Computed values

BaSrSnBr$_{6}$ [P4$_{2}$nm, #102]; r2SCAN+rVV10; ΔE$_{hull}$: 98 meV atom⁻¹; cohesion energy: 3.68 eV per atom; mass per unit volume: 3.83 g/cm³; E$_{form}$ (SOC): -1.835 eV per atom
MnCoNiSn [F-43m], on the lattice of MnCoNiAl; hybrid DFT (HSE06); wavenumber of the lowest-lying optical phonon at the Brillouin zone centre (negative if imaginary): 244.8 cm^-1
YCuNiS$_{4}$ [P3m1, #156]; r2SCAN+rVV10; volume: 18.8 A^3/atom
Zn$_{2}$CrN$_{3}$ [Cmc2$_{1}$, #36]; DFT (r2SCAN) (remark: may be too low, without LO-TO splitting); max. phonon frequency: 854 cm^-1
LaBiCu2O2Te2 [P4mm]; MACE-MPA-0 (machine-learned potential); formation energy from the elements: -1.28 eV per atom
NiSe2 [Pnma]; r2SCAN+rVV10; net magnetization: 0.00 μB per atom
ZrCo$_{4}$Zn [F-43m, #216]; DFT (r2SCAN); Zr magnetic moment: -0.40 μB; Co magnetic moment: 1.68 μB; Zn magnetic moment: -0.04 μB
YPtIn$_{5}$ [P4/mmm, #123]; DFT (r2SCAN); width of the hyperbolic region: 0.00 eV; absorptive part ε$_{2}$ of the interband dielectric function averaged from 800 to 2500 nm: 31
GaN, carbon incorporated on the nitrogen sublattice complexed with calcium incorporated on the gallium sublattice; DFT (r2SCAN); binding energy of the complex for $\mathrm{C_{N}}^{0}$ + $\mathrm{Ca_{Ga}}^{-1}$ → ($\mathrm{C_{N}}$–$\mathrm{Ca_{Ga}}$)$^{-1}$ (isolated defects minus complex): 0.49 eV; binding energy of the complex for $\mathrm{C_{N}}^{-1}$ + $\mathrm{Ca_{Ga}}^{-1}$ → ($\mathrm{C_{N}}$–$\mathrm{Ca_{Ga}}$)$^{-2}$ (isolated defects minus complex): -1.32 eV
ZnC4N6 [Pnma], holes; r2SCAN + spin-orbit coupling (remark: The holes are so heavy that they may hop rather than move in bands, which the calculation assumes); thermoelectric power at 300 K and a carrier density of 1e+18 cm⁻³: 805 uV/K; thermoelectric power at 300 K and a carrier density of 1e+19 cm⁻³: 606 uV/K; thermoelectric power at 300 K and a carrier density of 1e+20 cm⁻³: 408 uV/K; thermoelectric power at 300 K and a carrier density of 1e+21 cm⁻³: 208 uV/K
CuAu-I ordered InGaAs2 [P-4m2], Te on As's site next to a vacancy of In, an ordered alloy; hybrid DFT (HSE06) (remark: v_In can rearrange into a lower defect); binding energy of the complex for $\mathrm{Te_{As}}^{+1}$ + $\mathrm{Va_{In}}^{-1}$ → ($\mathrm{Te_{As}}$–$\mathrm{Va_{In}}$)$^{0}$ (isolated defects minus complex): 0.85 eV; binding energy of the complex for $\mathrm{Te_{As}}^{+1}$ + $\mathrm{Va_{In}}^{-2}$ → ($\mathrm{Te_{As}}$–$\mathrm{Va_{In}}$)$^{-1}$ (isolated defects minus complex): 1.10 eV; binding energy of the complex for $\mathrm{Te_{As}}^{+1}$ + $\mathrm{Va_{In}}^{-2}$ + e⁻ → ($\mathrm{Te_{As}}$–$\mathrm{Va_{In}}$)$^{-2}$ (isolated defects minus complex): 1.28 eV
La4IrAg [F-43m]; DFT (r2SCAN) (remark: metallic, and in good metals electrons carry most of the heat); bulk-to-shear modulus ratio: 8.59; speed of longitudinal sound waves: 2.72 km/s; shear-wave speed c$_{s}$: 0.86 km/s; average elastic wave velocity v$_{m}$: 0.98 km/s; Debye temperature: 95 K; amorphous limit of the lattice thermal conductivity: 0.26 W m⁻¹ K⁻¹
La [R-3m, #166]; DFT (r2SCAN); nearest-neighbour spacing d(La–La): 3.70 Å
chalcopyrite CuGaTe$_{2}$, selenium incorporated on the copper sublattice, 1 in 16; r2SCAN+rVV10; total spin magnetic moment of the cell: 1 μB; maximum site-projected spin moment: 0.329 μB
In$_{8}$Ga$_{3}$Bi$_{2}$ [C2/m, #12]; DFT (r2SCAN); formation energy from the elements: 0.06 eV per atom
Sc2Mo4Ga3C3 [C2/c]; DFT (r2SCAN); ρ × λ (worst axis): 29.1 ×10⁻¹⁶ Ω m²
CaP$_{3}$ [C2/m, #12]; DFT (r2SCAN); average Bader volume per Ca atom: 14.1 Å³; average Bader volume per P atom: 22.7 Å³
BaCu$_{3}$Se$_{3}$ [Pm-3n, #223]; DFT (r2SCAN); bulk modulus B: 66 GPa
Sr$_{3}$Zn [Pnma, #62]; DFT (r2SCAN); 4d-projected local density of states at the Fermi level per eV per strontium atom: 0.76; 3d-projected local density of states at the Fermi level per eV per zinc atom: 0.004
La$_{5}$YMg$_{4}$ [P4/mmm, #123]; DFT (r2SCAN); Y magnetic moment: 0.29 μB
SnSSe [P2/m, #10], freestanding sheet, 2 layers; r2SCAN+D3(BJ); cleavage energy E$_{cl}$: 0.31 J m⁻²
Ti$_{6}$PtBi [Pm-3, #200]; DFT (r2SCAN); main component V$_{zz}$ of the EFG tensor at Ti: -4.10 ×10²¹ V/m²; η of the EFG at Ti: 0.02; Ti NQCC (absolute value): 24.5 MHz; highest pure quadrupole resonance frequency of titanium: 5.24 MHz
WRh$_{2}$Pt [I4/mmm, #139]; DFT (r2SCAN); imaginary part of the dielectric constant due to interband transitions at 3 eV: 36; imaginary part of the dielectric constant due to interband transitions at 5 eV: 7.7
Rb$_{2}$SiF$_{6}$ [P6$_{3}$mc, #186]; DFT (r2SCAN); NN Si–F separation: 1.70 Å; NN Rb–F separation: 2.91 Å
TaFeNi$_{2}$ [I4/mmm, #139]; hybrid DFT (HSE06); net magnetization: 0.69 μB per atom
Ti$_{4}$Fe$_{3}$Ir [P4/mmm, #123]; DFT (r2SCAN); volume: 13.7 A^3/atom
La$_{2}$PdPt$_{3}$Al$_{2}$ [P3m1, #156]; DFT (r2SCAN); 5d-projected local density of states at the Fermi level per eV per lanthanum atom: 0.55; 4f-projected local density of states at the Fermi level per eV per lanthanum atom: 0.083; 4d-projected local density of states at the Fermi level per eV per palladium atom: 0.13; 5d-projected local density of states at the Fermi level per eV per platinum atom: 0.14; 3p-projected local density of states at the Fermi level per eV per aluminum atom: 0.55
CV2 [P-3m1], +3% uniaxial strain along [0001]; DFT (r2SCAN) (remark: without LO-TO splitting); top zone-centre optical mode: 676 cm^-1
WPO$_{5}$ [P2$_{1}$2$_{1}$2$_{1}$, #19]; r2SCAN+U; mean force-constant self-term for W: 583 N/m; mean force-constant self-term for P: 996 N/m; mean force-constant self-term for O: 326 N/m
Na3AmI6 [C2]; r2SCAN+rVV10; formation energy from the elements: -1.41 eV per atom
Mn2SiO4 [Pnma]; DFT (r2SCAN); mass per unit volume: 4.17 g/cm³; energy relative to the most stable decomposition products: -12 meV atom⁻¹; cohesion energy: 5.63 eV per atom [experimental value: density 4.127 g/cm³ (olivine, X-ray cell)]
NiScRhO5 [P3c1]; r2SCAN+U; net magnetization: 0.00 μB per atom